DFT results

Within DFT-r2SCAN, SnSi4O9 (C2) (at 1.5 GPa) (remark: doubtful) is found to have a harmonic average of the effective mass of holes over crystal directions of 2.833 mₑ.
Substitutional niobium on the tungsten site (Nb_{W}) in hexagonal W2N3 (substituted fraction x = 1/16) was studied in rVV10, where its density of electronic states g(E) within roughly 0.4 eV on either side of the Fermi level equals 0.405 states/eV per atom.
Within r2SCAN+rVV10 with HSE06 band edges, WSi2N4 on MgAl2S4 is found to have a conduction band offset Ec(top layer) − Ec(bottom layer) of -0.0650 eV.
the bismuth nickel indium sulfide BiNiIn2S6 (P21/m, monoclinic) was studied in r2SCAN+rVV10, where its ratio of bulk to shear moduli (K/G) equals 2.16, its longitudinal speed of sound equals 3.66 km s⁻¹, its transverse acoustic velocity equals 1.96 km s⁻¹, its Debye sound velocity vD equals 2.19 km s⁻¹, its θD equals 226 K and its κL,min equals 0.51 W m-1 K-1.
Within DFT-r2SCAN, SrLaMgZn intermetallic (F-43m, cubic) is found to have a L* (CIELAB colour) of 86, a CIE a* of -11, a CIE 1976 b* coordinate of 16 and a CIELAB chroma of 19.
ZrSnSe2S2 (Pmn21) was studied in r2SCAN+rVV10 shifted to the HSE06 gap, where its computed absorption onset relative to the band gap equals 0.89 eV, its absorption threshold for vertical transitions at α = 10 μm⁻¹ equals 1.87 eV, its 589 nm absorption coefficient due to k-conserving transitions equals 14 per μm and its ideal solar cell efficiency η (thickness L = 0.5 μm, direct absorption) equals 8.0 %.
Within DFT-r2SCAN, PdPtNi2Ge2 (P4mm) is found to have a volume of 13.5 Å3/atom.
Within DFT-r2SCAN, Zn12Al17 intermetallic (I-43m, cubic) is found to have a real part of the relative permittivity at 633 nm of -54 and an imaginary permittivity ε″ at 633 nm of 27.
Within r2SCAN+rVV10, Mg5TeSe4 (I-4m2) (at 300 K) is found to have a lattice thermal conductivity κL of an individual 100 nm crystallite along the a axis of 7.6 W m-1 K-1, a grain-interior phonon thermal conductivity parallel to b at 100 nm grain size of 7.6 W m-1 K-1 and an intragrain lattice thermal conductivity along c for a grain size of 100 nm of 3.3 W m-1 K-1.
Within DFT-r2SCAN, the scandium tin antimonide Sc6Sn2Sb (P-62m, hexagonal) is found to have an average Sc Bader charge of 1.26 e, an average Sn Bader charge of -2.48 e and an average Sb Bader charge of -2.60 e.
Within r2SCAN+U+rVV10, K4Ti4OI12 (Cm) is found to have a dNN(Ti–O) of 2.02 angstrom, a dNN(Ti–I) of 2.84 angstrom and a dNN(K–I) of 3.47 angstrom.
A dilute Rh impurity in Ni4Ge3Si (P21/m, monoclinic) was studied in DFT-r2SCAN (remark: it replaces Ni; with a chemical potential of -0.53 eV for the replaced atom), where its solution enthalpy referenced to the pure solute element equals -1.24 eV.
the scandium osmium hydride ScOsH5 (Cmcm, orthorhombic) was studied in DFT-r2SCAN, where its average Sc Bader charge equals 1.87 e, its average Os Bader charge equals 0.12 e and its average H Bader charge equals -0.40 e.
The (010) surface of Al2Cu (P21/m) (9.7 Å film) was studied in DFT (LDA) (remark: doubtful: it includes the strain energy of another functional's geometry), where its surface energy equals 1.16 J m⁻².
Within r2SCAN+U, Mg3MnO4 (Pmmm) (at 300 K) is found to have a median heat-carrier MFP of 59 nm, a median group velocity vg of the heat carriers of 5.2 km s⁻¹ and a median relaxation time τ of the heat carriers of 12 ps.
Within DFT-r2SCAN, Ca3Pd (Pnma) is found to have an average Ca Bader charge of 1.04 e and an average Pd Bader charge of -3.11 e.
LaAg2In2 intermetallic (I4/mmm, tetragonal) was studied in DFT-r2SCAN, where its average La Bader charge equals 1.60 e, its average Ag Bader charge equals -0.78 e and its average In Bader charge equals -0.01 e.
Within r2SCAN+U+rVV10, FeOBr (Pca21, orthorhombic) is found to have a magnetization allowing for noncollinear spins of 0.00 T and a net moment per magnetic atom from an unconstrained noncollinear calculation of 0.00 μ_B.
Within DFT-HSE06, the cesium silver rhodium chloride Cs2AgRhCl6 (Fm-3m, cubic) is found to have a computed VBM–CBM gap of 2.13 eV.
Within r2SCAN+U, the calcium nickel fluoride CaNi2F6 (P-31m, trigonal) is found to have an electron effective mass of 8.80 mₑ.
Within DFT-r2SCAN, Ni2In3 intermetallic (P-3m1, trigonal) (at a temperature of 300 K) is found to have a median heat-carrier MFP of 20 nm, a median group velocity vg of the heat carriers of 2.2 km s⁻¹ and a median relaxation time τ of the heat carriers of 8.1 ps.
ScHf2Pd2 (P4/mbm) was studied in DFT-r2SCAN, where its zz component of the Sc electric-field-gradient tensor in its principal axis system equals 3.99 ×10²¹ V/m², its η of the EFG at Sc equals 0.00, its absolute value of eQV_zz/h at the scandium nucleus equals 21.2 MHz, its highest zero-field quadrupole resonance frequency of the Sc nuclei equals 4.54 MHz, its zz component of the Hf electric-field-gradient tensor in its principal axis system equals 10.6 ×10²¹ V/m² and its η of the EFG at Hf equals 0.18.
ScSb3Te6 (P21/m, monoclinic) was studied in r2SCAN+rVV10, where its density equals 5.82 g cm⁻³, its ΔE vs. competing phases equals 57 meV per atom and its atomization energy per atom equals 3.16 eV per atom.
Within DFT-r2SCAN, the strontium copper scandium selenide SrCuScSe3 (Cmcm, orthorhombic) is found to have a density-of-states mass of conduction electrons of 0.87 mₑ, an effective density of states in the conduction band at 300 K of 2e+19 cm⁻³, a gap to the next-higher conduction band of 0.16 eV, an effective mass of holes of 0.63 mₑ, a valence band DOS mass of 0.76 mₑ and an effective DOS Nv (T = 300 K) of 1.7e+19 cm⁻³.